First-principles data

1. triclinic cesium potassium cadmium oxide Cs2K2Cd3O5 [P-1]: Boltzmann equation in r2SCAN proportion of the phonon thermal conductivity due to interband tunnelling at 300 K in r2SCAN 31.34 %, ratio of maximum to minimum directional lattice thermal conductivity at 300 K from the Boltzmann transport equation with the r2SCAN functional 1.35, r2SCAN BTE phonon thermal conductivity κph in the direction of poorest heat conduction at 300 K 0.74 W/mK, mean fractional phonon linewidth ⟨Γ/ω⟩ at T = 300 K from r²SCAN 5.3 %, directionally averaged lattice thermal conductivity κL at 300 K from the r2SCAN phonon BTE 0.87 W/mK